{"compound": "Y₂CuZnAs₂O₂", "space_group": "P4̄m2", "system": "biaxially strained by +0.8% in the (110) plane", "method": "DFT-r2SCAN", "out-of-plane strain ε⊥ for the (110) orientation [%]": -0.522}
{"compound": "TiNbV₂N₄", "space_group": "P4/mmm", "system": "biaxially strained by +2% in the (110) plane", "method": "DFT-r2SCAN", "out-of-plane strain ε⊥ for the (110) orientation [%]": -0.995}